DFT results

When orthorhombic lithium silver platinum fluoride Li₂AgPtF₈ (No. 65) is calculated with DFT-r2SCAN, the conduction-band density-of-states effective mass is 16 m0, the CB effective density of states at 300 K is 1.5e+21 cm⁻³, the energy of the next same-spin conduction band above the lowest conduction band is 1.46 eV, the hole effective mass m_h* is 5.0 m0, the valence band DOS mass is 14 m0 and the effective valence band density of states (300 K) is 1.3e+21 cm⁻³.